{"compound": "W2MoTe2Se4", "space_group": "#156", "method": "r2SCAN shifted to the HSE06 gap + SOC", "real part of the refractive index at 589 nm with the electric field perpendicular to c": 4.54, "index of refraction for c-polarized light (589 nm)": 3.42}
{"compound": "Y4Ru3Au", "space_group": "P4/mmm", "method": "r2SCAN", "ε″ (interband, 3 eV)": 11, "ε″ (interband, 5 eV)": 8.2}